crystal	symmetry	method	result
Al3ScLa2	R-3m, no. 166	r2SCAN	nearest neighbours (Sc–Al) 2.93 Å; nearest neighbours (La–Al) 3.43 Å
TaZrInO6	P-31c, no. 163	r²SCAN shifted to the HSE06 gap	onset of direct absorption at 1 per μm 5.15 eV; theoretical onset above band gap 0.62 eV; onset of direct absorption at 10 per μm 5.59 eV; direct absorption at 589 nm 0.00 per μm; efficiency of an ideal solar cell 0.5 μm thick by direct absorption 0.0 %
TaIrO4	I41md, no. 109	r2SCAN	elastic constant (C11) 554 GPa; elastic constant (C12) 35.7 GPa; elastic constant (C13) 213 GPa; elastic constant (C33) 356 GPa; elastic constant (C44) 88.7 GPa; elastic constant (C66) 28.6 GPa
CuYSrTe2Se	Cmcm, no. 63	r²SCAN+rVV10	rms displacement at 298 K (Se, a) 0.093 Å; rms displacement at 298 K (Se, b) 0.097 Å; rms displacement at 298 K (Se, c) 0.086 Å